formula & symmetry & functional & result \\
\hline
AgBiS & P1 & BEEF-vdW & unit cell volume (Z = 2) 167.5 Å³ \\
defect chalcopyrite CdGa$_2$S$_4$ & I$\bar{4}$ & hybrid DFT (HSE06) & unit cell volume (Z = 2) 323.7 Å³ \\
ordered Sn$_{0.5}$Ge$_{0.5}$ & R$\bar{3}$m & DFT-PBEsol & unit cell volume (hexagonal axes, 12 atoms) 360.5 Å³; volume per atom 30.04 Å³ \\
MgCoNi$_2$N & P4/mmm & DFT-PBEsol & unit cell volume (Z = 1) 53.09 Å³ \\
Ba2AuSb & R-3m & PBEsol+D3 & unit cell volume (hexagonal axes) 396.7 Å³; number of formula units Z 3; volume per atom 33.06 Å³ \\
Y3Th & Pm-3m & DFT (r2SCAN) & unit cell volume 130.8 Å³; number of atoms in the cell 4 \\
Pb$_8$Se$_3$S$_3$ & C2/m & hybrid DFT (HSE06) & unit cell volume 799.0 Å³; number of formula units Z 2 \\
InGa$_3$Te$_4$ & I422 & DFT (LDA) & unit cell volume 433.9 Å³; number of formula units Z 2; volume per atom 27.12 Å³ \\
La$_2$YZrP$_4$ & P2/m & DFT (r2SCAN) & unit cell volume 190.4 Å³; number of atoms in the cell 8 \\
LuInB$_2$O$_6$ & R$\bar{3}$ & DFT (r2SCAN) & unit cell volume (hexagonal axes) 326.4 Å³; number of formula units Z 3 \\
CsCl-type LaCd & Pm$\bar{3}$m & WC & unit cell volume (2 atoms) 57.03 Å³; volume per atom 28.51 Å³ \\
TiFe$_2$Ge$_2$ & I4/mmm & DFT (r2SCAN) & unit cell volume (Z = 2) 145.4 Å³ \\
HfTiZr4Si4 & P4/m & DFT-PBEsol & unit cell volume 176.4 Å³; number of formula units Z 1 \\
Sr$_2$ScAlO$_6$ & Fm$\bar{3}$m & DFT (r2SCAN) & unit cell volume (40 atoms) 489.8 Å³ \\
SrGeTeS$_6$ & P312 & SevenNet-0 (machine-learned potential) & unit cell volume 233.0 Å³; number of atoms in the cell 9 \\
CaLaAlS$_4$ & P2$_1$/m & DFT (r2SCAN) & unit cell volume (14 atoms) 329.8 Å³ \\
fluorite-type PdH$_2$ & - & HISS & unit cell volume (Z = 4) 85.72 Å³ \\
CoCu & P3m1 & MEAM (force field) & unit cell volume 45.91 Å³; number of atoms in the cell 4 \\
AgGaGeSe$_4$ & I$\bar{4}$ & r2SCANh & unit cell volume (14 atoms) 355.3 Å³ \\
Sn$_3$Ge$_3$Si$_2$ & P3m1 & DFT (LDA) & unit cell volume 201.3 Å³; number of formula units Z 1 \\
NaGaSi & P6$_3$/mmc & DFT (r2SCAN) & unit cell volume (Z = 2) 135.4 Å³ \\
Li$_3$Pa$_2$ZrSe$_6$ & C2/m & DFT (r2SCAN) & unit cell volume 538.3 Å³; number of formula units Z 2; volume per atom 22.43 Å³ \\
GeS$_2$ & P4$_2$/nmc & PET-OMAD-S+D3(BJ) (machine-learned potential) & unit cell volume 122.8 Å³; number of formula units Z 2; volume per atom 20.46 Å³ \\
RhAl6 & Cmcm & DFT (r2SCAN) & unit cell volume 434.8 Å³; number of formula units Z 4 \\